DFT results

With DFT-r2SCAN, we obtain for CaYCu2Si4 [Amm2] an E_f of -0.5 eV/atom.

With r2SCAN+rVV10, we obtain for Hf2SbSe6 [P-31m, no. 162] an E_f of -1.1 eV/atom.

Calculations on Ca3Pt3Ga [Cmcm, no. 63] with DFT-r2SCAN yield an E_f of -1.0 eV/atom.

Calculations on PtI3 [C2/c, no. 15] with PET-OMat-S+D3(BJ) (machine-learned potential) yield an E_f of -0.5 eV/atom. In the lab, Pt2I6 (phase not stated) shows a formation enthalpy of -168 kJ/mol.

With DFT-r2SCAN, we obtain for WFeIr6 [P4/mmm] an E_f of -0.3 eV/atom.

Calculations on CaAs [P-62m] with DFT-r2SCAN yield an E_f of -1.3 eV/atom.

With r2SCAN+U, we obtain for FeScO3 [P63/mmc, no. 194] an E_f of -2.8 eV/atom.

Calculations on NaPuMo2O8 [I-4] with DFT-r2SCAN yield an E_f of -2.5 eV/atom.

With DFT-HSE06, we obtain for NaLaScSbO6 [Pc] an E_f of -2.7 eV/atom.

With DFT-r2SCAN, we obtain for Ba2TaN3 [C2/c, no. 15] an E_f of -1.3 eV/atom.

Calculations on Zn2MoO4(TeO3) [P21, no. 4] with r2SCAN+rVV10, corrected for spin-orbit coupling yield an E_f of -1.7 eV/atom.

With DFT-r2SCAN, we obtain for CdPd3O4 [Pm-3n, no. 223] an E_f of -0.8 eV/atom.